When W3N [#182] is calculated with r2SCAN+SOC, the unit cell volume (Z = 2) is 105.7 Å³.